formula  space group  method  result
MnCo4Ni4  I4/mmm  GGA-PBEsol  unit-cell volume 191.0 Å³; number of formula units Z 2
NbV  Cmmm  GGA-PBE  conventional cell volume 63.58 Å³; number of formula units Z 2
Th2Se3S3  Pm  DFT-LDA  unit cell volume 208.7 Å³; number of atoms in the cell 8
Y2ScZn  P4mm  HSEsol  volume of the unit cell 102.1 Å³; number of formula units Z 1; volume per atom 25.53 Å³
Ag2TlBiI4Br2  P1  r2SCAN meta-GGA  volume of the unit cell 386.9 Å³; number of formula units Z 1; volume per atom 38.69 Å³
Ni12AlSi3  P4/mmm  SevenNet-0 (machine-learned potential)  unit cell volume 173.3 Å³; number of atoms in the cell 16
BaHgIn  P63/mmc  r2SCAN meta-GGA  unit cell volume 197.5 Å³; number of atoms in the cell 6
IrZn  Pm-3m  r2SCAN meta-GGA  cell volume V 27.06 Å³; number of atoms in the cell 2; volume per atom 13.53 Å³
Y2FeCo3B4  C222  GGA-PBEsol  volume of the conventional unit cell (20 atoms) 231.1 Å³
Zn4SSe3  P3m1  HSE06 hybrid DFT  unit cell volume 178.9 Å³; number of formula units Z 1; volume per atom 22.36 Å³
Ba3Sr3As2PBr3  Cm  GGA-PBEsol  unit cell volume 817.6 Å³; number of atoms in the cell 24
Cs2CoBr4  Pnma  r2SCAN meta-GGA  unit cell volume (Z = 4) 1076 Å³
Ca2ZrTaO6  P4/mmm  MACE-MPA-0 (machine-learned potential)  volume of the unit cell 136.6 Å³; number of formula units Z 1
Ca2RhCuGa  Imm2  r2SCAN meta-GGA  unit-cell volume (Z = 2) 205.2 Å³
Nb12GaAl3  Pmmm  r2SCAN meta-GGA  unit cell volume 277.4 Å³; number of formula units Z 1
Mg2Zn6SeSTe6  Cm  r2SCAN meta-GGA  cell volume 882.6 Å³; number of formula units Z 2
NaHfON  P21/m  r2SCAN+rVV10  unit-cell volume (Z = 2) 99.60 Å³
AgAlS2  P3m1  PET-OMAD-S (machine-learned potential)  cell volume (Z = 1) 71.51 Å³; volume per atom 17.88 Å³
CsSn2Cl5  Ima2  r2SCAN+rVV10  volume of the unit cell 966.1 Å³; number of formula units Z 4
SrCaNi2P2  P-3m1  r2SCAN meta-GGA  volume of the conventional unit cell 112.5 Å³; number of atoms in the cell 6
Ge2SbScTe5  P3m1  DFT-LDA  volume of the conventional unit cell (9 atoms) 250.1 Å³
TiSi  C2/c  r2SCAN meta-GGA  volume of the conventional unit cell 118.0 Å³; number of atoms in the cell 8
Nb4Co3  P6/mmm  SOGGA  cell volume V (7 atoms) 98.04 Å³; volume per atom 14.01 Å³
CaAgCoAs2  I-4m2  GGA-PBE  unit cell volume (Z = 2) 191.3 Å³